When a-Hf0.91Te0.09Ox is calculated with r²SCAN+rVV10 (remark: a learned potential made the glass), the minimum thermal conductivity at 300 K (Cahill-Pohl model) is 0.85 W/(m·K), the Cahill-Pohl minimum thermal conductivity at high temperature is 0.93 W/(m·K), the longitudinal acoustic velocity is 4.41 km/s and the transverse elastic wave velocity is 2.36 km/s.
When half-Heusler CoMnSb [F-43m, #216] is calculated with r2SCAN meta-GGA, the E_form is -0.1 eV atom⁻¹.
When Ni2MnAs [P4/mmm, #123] ((001)-plane biaxial strain: -1.6%) is calculated with PBEsol+DMFT, the largest screened d-shell local moment in the paramagnetic phase is 2.742 μ_B and the largest instantaneous d-shell magnetic moment is 3.090 μ_B.
We ran DFT-LDA on an ultrathin sheet of TaScS4 [P2/m, #10] (3L) and found that its surface electron affinity χ is 6.2 eV.
We ran r2SCAN meta-GGA on Tl2Pd [I4/mcm, #140] (remark: metallic, and in good metals electrons carry most of the heat) and found that its B/G is 3.89, its speed of sound (longitudinal) is 2.64 km/s, its transverse wave speed c_T is 1.15 km/s, its v_m is 1.30 km/s, its Debye temp. is 137 K and its κ_L,min is 0.34 W/(m·K).
When Ta5N6 [P63/mcm] is calculated with DFT (PBEsol), the density is 13.73 g/cm^3, the formation energy ΔE_cp relative to the most competing phases is -18 meV per atom and the electronic density of states at the Fermi level N(E_F) is 0.36 per eV per atom.
We ran HSE06 hybrid DFT on Al vacancy in GaAlO3 [Pna21] (site 4a at 0.19 0.16 0.41) and found that its (−3/−2) thermodynamic transition level above the valence band edge is 2.39 eV and its (−3/−2) thermodynamic transition level below the conduction band edge is 2.89 eV.
We ran r²SCAN+rVV10 on C10H8CoN2O6V2 [P-1, #2] and found that its average Bader charge of N is -1.33 e, its average Bader charge of H is 0.10 e, its average Bader charge of Co is 1.44 e, its average Bader charge of V is 2.25 e, its average Bader charge of C is 0.21 e and its average Bader charge of O is -1.02 e.
We ran r2SCAN meta-GGA on InBiS2 [P2_1/m, #11] and found that its theoretical energy band gap is 0.0 eV.
We ran r2SCAN meta-GGA on a largely disordered Cd gate electrode on amorphous ZrO2, with 2 O/nm² at the interface (remark: a learned potential made the glass) and found that its Φ_m,vac (separated metal slab) is 4.871 eV and its unrelaxed work of separation is 2.218 J/m2.
We ran r2SCAN meta-GGA on In3BP4 [Pmm2, #25] (remark: doubtful) and found that its isotropic average of the lattice thermal conductivity tensor at 300 K is 10.53 W/(m·K) and its Tr(κ_L)/3 at 300 K with zero isotopic mass variance is 10.55 W/(m·K).
When Zn4PbSe5 [I-4m2, #119] is calculated with AM05, the conduction-band effective mass is 0.42 m₀.
When AgCN [R3m] (+0.5% biaxial strain in the (11-20) plane) is calculated with evGW0@r²SCAN, the theoretical E_g^dir is 6.596 eV.
We ran r2SCAN meta-GGA on Sn3La6O2 [I4/mmm, #139] and found that its elastic modulus c11 is 97.7 GPa, its elastic modulus c12 is 49.2 GPa, its elastic modulus c13 is 36.7 GPa, its elastic modulus c33 is 117 GPa, its elastic modulus c44 is 30.2 GPa and its elastic modulus c66 is 36.6 GPa.
We ran r2SCAN meta-GGA on AlNi6S2 [I4mm, #107] and found that its E_form is -0.4 eV atom⁻¹.
When K3GaO3 [C2/m] (at 300 K) is calculated with r2SCAN meta-GGA, the upper cut-off frequency enclosing 50% of the integrated spectral thermal conductivity κ(ω) for 100 nm grains is 54 cm-1 and the upper cut-off frequency enclosing 90% of the integrated spectral thermal conductivity κ(ω) for 100 nm grains is 309 cm-1.
When IrMnTi2 [P4/mmm, #123] is calculated with r2SCAN meta-GGA, the elastic shear modulus is 116 GPa and the Young's modulus is 298 GPa.
We ran r²SCAN+rVV10 on ordered LaSb0.8P0.2 [I4/m, #87] and found that its magnetic moment is 0.0 μ_B/atom.
We ran PBEsol+SOC on MnI3 [P63/mcm] and found that its magnetic moment is 1.0 μ_B/atom.
We ran r2SCAN meta-GGA on Co6Fe [C2/m, #12] and found that its bulk modulus B_0 is 204 GPa.
When free holes in 3R-MoSe2 is calculated with r²SCAN with spin–orbit coupling (remark: The undoped crystal's own electrons and holes change the coefficient by 10 μV/K or more up to 10¹⁸ per cm³ at 900 K, and the second set's often at heavier doping and lower temperature too. Those values hang on the gap, and on giving electrons and holes the same relaxation time. r2SCAN usually makes a gap too narrow. HSE06 gives these bands a gap of 1.37 eV), the (S²σ/τ)_max at T = 300 K subject to abs(S) ≥ 100 μV/K is 4.1 ×10¹⁰ W/(m K² s) and the (S²σ/τ)_max at T = 600 K subject to abs(S) ≥ 100 μV/K is 14 ×10¹⁰ W/(m K² s).
We ran r2SCAN meta-GGA on Sn2Pr [Cmmm, #65] and found that its plasma energy is 4.29 eV, its v_F,rms is 6.98 ×10⁵ m/s, its ρ_0λ product is 19.9 ×10⁻¹⁶ Ω m², its minimum plasma frequency is 3.56 eV, its Drude plasma energy (maximum over directions) is 4.70 eV and its resistivity scaling figure of merit ρλ for the best axis is 16.7 ×10⁻¹⁶ Ω m².
When Ba2LaZn2TaO8 [P4/mmm] is calculated with HSE06 hybrid DFT, the ε_∞ is 4.33, the index of refraction is 2.08, the double refraction is 0.000, the sub-bandgap reflectance is 0.123 and the electronic polarizability is 24.2 Å³ per formula unit.
When the (100) surface of ordered GaP0.8As0.2 [I-4m2, #119] (7.8 Å thin film) is calculated with DFT (PBEsol), the surface energy per unit area is 0.8 J/m2.